La2CuGaAl6 (P4mm, tetragonal) / r²SCAN / hull distance 0.0 meV per atom / energy of cohesion 4.11 eV atom⁻¹ / N(EF) 0.28 per eV per atom / bare Sommerfeld coefficient 6.6 mJ/(mol K²) / D_calc 4.73 g/cm^3
Mg2Au2Sn (P4/mbm, tetragonal) / r²SCAN / hull distance 90 meV per atom / energy of cohesion 3.14 eV atom⁻¹ / N(EF) 0.27 per eV per atom / bare Sommerfeld coefficient 3.15 mJ/(mol K²) / D_calc 9.56 g/cm^3 / ΔHf (incl. SOC) -0.445 eV atom⁻¹
Zr4N5 (I4/m, tetragonal) / r²SCAN / hull distance 56 meV per atom / energy of cohesion 6.98 eV atom⁻¹ / N(EF) 0.19 per eV per atom / bare Sommerfeld coefficient 4.05 mJ/(mol K²) / D_calc 6.15 g/cm^3
V2Ni6Ru (C2/m, monoclinic) / r²SCAN / hull distance 45 meV per atom / energy of cohesion 4.99 eV atom⁻¹ / N(EF) 0.96 per eV per atom / bare Sommerfeld coefficient 20.43 mJ/(mol K²) / D_calc 9.09 g/cm^3
Li4FeSbO6 (C2, monoclinic) / r2SCAN+U / S_vib(50 K) 7 J/(mol K) / S_vib(100 K) 36 J/(mol K) / S_vib(200 K) 121 J/(mol K) / S_vib(298 K) 202 J/(mol K) / S_vib(600 K) 382 J/(mol K) / S_vib(1000 K) 528 J/(mol K)
MgHf3N4 (Pm-3m, cubic) / GGA-PBEsol / lowest Γ-point phonon frequency excluding acoustic modes (imaginary reported as negative) 141.4 1/cm / coefficient of linear expansion at 300 K averaged over the three principal axes 6.005 ×10⁻⁶ K⁻¹ / Gruneisen gamma at 300 K 1.675 / molar heat capacity at constant pressure and 300 K 154.00 J/(mol K) / absolute entropy at 298.15 K 149.84 J/(mol K)
BaLaPd4Ge2Si2 (P4/mmm, tetragonal) / r2SCAN, harmonic / ω_upper/ω_lower of the lowest phonon gap (r2SCAN, 1 if none) 1.15 / zero-point energy (ZPE) calculated with r2SCAN 26.2 meV per atom / r2SCAN vibrational entropy at 298 K 394 J/(mol K)
Ni8In2Sb (C2/m) / r²SCAN / hull distance 103 meV per atom / energy of cohesion 4.08 eV atom⁻¹ / N(EF) 0.82 per eV per atom / bare Sommerfeld coefficient 21.2 mJ/(mol K²) / D_calc 9.62 g/cm^3 / ΔHf (incl. SOC) -0.031 eV atom⁻¹
Y2MgSe4 spinel / r2SCAN+rVV10 / S_vib(50 K) 30.8 J/(mol K) / S_vib(100 K) 92.4 J/(mol K) / S_vib(200 K) 189.0 J/(mol K) / S_vib(298 K) 253.4 J/(mol K) / S_vib(600 K) 372.4 J/(mol K) / S_vib(1000 K) 460.6 J/(mol K)
AgPdPt2O6 (Cmmm) / r²SCAN / hull distance 0.0 meV per atom / energy of cohesion 4.12 eV atom⁻¹ / N(EF) 0.25 per eV per atom / bare Sommerfeld coefficient 5.9 mJ/(mol K²) / D_calc 9.98 g/cm^3 / ΔHf (incl. SOC) -0.596 eV atom⁻¹
(11-20) NiSnSb2 surface (P3m1, trigonal), 6.1 Å thick layer / PBEsol+DMFT / Sommerfeld parameter γ 9.600 mJ/(mol K²)
stannite-type copper magnesium tin selenide (Cu2MgSnSe4) / r²SCAN / S_vib(50 K) 45.6 J/(mol K) / S_vib(100 K) 117.6 J/(mol K) / S_vib(200 K) 228.0 J/(mol K) / S_vib(298 K) 301.6 J/(mol K) / S_vib(600 K) 436.8 J/(mol K) / S_vib(1000 K) 538.4 J/(mol K)
(11-20) Co4Pt2Cu surface (R-3m, rhombohedral), 3.9 Å thick layer / PBEsol+DMFT / Sommerfeld parameter γ 217.56 mJ/(mol K²)
SrAu2Ga5 (C2/m, monoclinic) / r²SCAN / hull distance 68 meV per atom / energy of cohesion 3.24 eV atom⁻¹ / N(EF) 0.28 per eV per atom / bare Sommerfeld coefficient 5.20 mJ/(mol K²) / D_calc 8.59 g/cm^3 / ΔHf (incl. SOC) -0.400 eV atom⁻¹
aluminium arsenate (AlAsO4) (P3_221, trigonal) / harmonic phonons in HSE06 (as a correction to r2SCAN's) / vibrational contribution to the entropy at T = 298 K at the HSE06 level 105.6 J/(mol K) / CV (298 K, harmonic, HSE06) 99.6 J/(mol K) / HSE06 ratio of the top to the bottom of the first phonon gap (1 if gapless) 1.1 / highest Γ-point phonon frequency without LO-TO splitting (HSE06) 1050 1/cm / HSE06 most negative phonon frequency (0 if no imaginary modes) 0 1/cm / minimum Γ-point optical mode frequency with the HSE06 hybrid functional (imaginary modes negative) 46 1/cm
Zr4C2SbSe (P-6m2, hexagonal) / r²SCAN / hull distance 8 meV per atom / energy of cohesion 6.53 eV atom⁻¹ / N(EF) 0.37 per eV per atom / bare Sommerfeld coefficient 7.04 mJ/(mol K²) / D_calc 7.08 g/cm^3 / ΔHf (incl. SOC) -1.146 eV atom⁻¹
La3As2Te (P-3m1, trigonal) / r2SCAN+rVV10 / hull distance 0.0 meV per atom / energy of cohesion 5.45 eV atom⁻¹ / N(EF) 0.28 per eV per atom / bare Sommerfeld coefficient 3.96 mJ/(mol K²) / D_calc 6.24 g/cm^3 / ΔHf (incl. SOC) -1.896 eV atom⁻¹
C7H7KO6S (P-1, triclinic) / r2SCAN+rVV10 / S_vib(50 K) 35 J/(mol K) / S_vib(100 K) 95 J/(mol K) / S_vib(200 K) 198 J/(mol K) / S_vib(298 K) 284 J/(mol K) / S_vib(600 K) 502 J/(mol K) / S_vib(1000 K) 713 J/(mol K)
Sr3SbSe4 (I4/mmm, tetragonal) / r2SCAN+rVV10 / hull distance 102 meV per atom / energy of cohesion 4.18 eV atom⁻¹ / N(EF) 0.11 per eV per atom / bare Sommerfeld coefficient 2.08 mJ/(mol K²) / D_calc 4.92 g/cm^3 / ΔHf (incl. SOC) -1.752 eV atom⁻¹
Ba2Au2In (C2/c, monoclinic) / r²SCAN / hull distance 28 meV per atom / energy of cohesion 3.39 eV atom⁻¹ / N(EF) 0.62 per eV per atom / bare Sommerfeld coefficient 7.30 mJ/(mol K²) / D_calc 8.49 g/cm^3 / ΔHf (incl. SOC) -0.728 eV atom⁻¹
MgAgSn2 (P4/mmm, tetragonal) / r²SCAN / hull distance 149 meV per atom / energy of cohesion 2.74 eV atom⁻¹ / N(EF) 0.33 per eV per atom / bare Sommerfeld coefficient 3.12 mJ/(mol K²) / D_calc 6.83 g/cm^3 / ΔHf (incl. SOC) 0.037 eV atom⁻¹
Sr3BiO (Pm-3m) / r²SCAN / lowest Γ-point phonon frequency excluding acoustic modes (imaginary reported as negative) 77.16 1/cm / coefficient of linear expansion at 300 K averaged over the three principal axes 21.01 ×10⁻⁶ K⁻¹ / Gruneisen gamma at 300 K 1.792 / molar heat capacity at constant pressure and 300 K 125.55 J/(mol K) / absolute entropy at 298.15 K 211.85 J/(mol K)
KBa2SrPOTe (Imm2), element: Ba / r2SCAN+rVV10, harmonic / ω_upper/ω_lower of the lowest phonon gap (r2SCAN, 1 if none) 1.13 / zero-point energy (ZPE) calculated with r2SCAN 24.6 meV per atom / r2SCAN vibrational entropy at 298 K 295.4 J/(mol K) / barium phonon band centre ωav (r2SCAN) 83 1/cm / barium mean force constant ⟨F⟩ calculated with r2SCAN 77 N/m / square root of the one-axis MSD of barium atoms at 0 K calculated with the r²SCAN functional 0.0466 Å
Ta3Pd2 (I4/mmm, tetragonal), ε_biax = -2% in the (001) plane / PBEsol+DMFT / Sommerfeld parameter γ 8.360 mJ/(mol K²)
Zr3Ti2Mn3 (P6/mmm) / PET-OMat, harmonic, on a structure that the potential relaxed and DFT didn't / upper-to-lower edge frequency ratio of the lowest phonon band gap (machine-learning potential, 1 if no gap) 1 / ZPE (MLIP) 32.8 meV per atom / vibrational contribution to the entropy at T = 298 K (ML potential) 251.2 J/(mol K)
La6Cu2Al (Immm, orthorhombic) / r²SCAN / hull distance 47 meV per atom / energy of cohesion 4.03 eV atom⁻¹ / N(EF) 1.22 per eV per atom / bare Sommerfeld coefficient 25.83 mJ/(mol K²) / D_calc 6.04 g/cm^3
copper disulfide (CuS2) (R-3m, rhombohedral) / r²SCAN / hull distance 42 meV per atom / energy of cohesion 3.42 eV atom⁻¹ / N(EF) 0.43 per eV per atom / bare Sommerfeld coefficient 3.03 mJ/(mol K²) / D_calc 4.11 g/cm^3; vs measured: CuS2 (pyrite type, Pa-3): density 4.24 g/cm³
LiBaBS3 (P2_1/c, monoclinic) / r²SCAN / S_vib(50 K) 21.6 J/(mol K) / S_vib(100 K) 60.6 J/(mol K) / S_vib(200 K) 124.2 J/(mol K) / S_vib(298 K) 171.0 J/(mol K) / S_vib(600 K) 264.6 J/(mol K) / S_vib(1000 K) 338.4 J/(mol K)
V5NiIr4 (P4/mmm, tetragonal) / r²SCAN / hull distance 88 meV per atom / energy of cohesion 6.11 eV atom⁻¹ / N(EF) 0.88 per eV per atom / bare Sommerfeld coefficient 20.8 mJ/(mol K²) / D_calc 13.38 g/cm^3 / cohesive energy Ec including the spin-orbit interaction 5.79 eV atom⁻¹
Hf2MnCo6 (Fmmm, orthorhombic) / r²SCAN / hull distance 54 meV per atom / energy of cohesion 5.14 eV atom⁻¹ / N(EF) 0.63 per eV per atom / bare Sommerfeld coefficient 13.41 mJ/(mol K²) / D_calc 10.73 g/cm^3 / ΔHf (incl. SOC) -0.223 eV atom⁻¹
MnAu7In2Sb2 (I4/mmm, tetragonal) / r²SCAN / hull distance 82 meV per atom / energy of cohesion 3.20 eV atom⁻¹ / N(EF) 0.41 per eV per atom / bare Sommerfeld coefficient 11.6 mJ/(mol K²) / D_calc 11.85 g/cm^3 / ΔHf (incl. SOC) -0.121 eV atom⁻¹
(100) ZrCo2As2 surface (P4/nmm, tetragonal), 4.0 Å thick layer / PBEsol+DMFT / Sommerfeld parameter γ 6.320 mJ/(mol K²)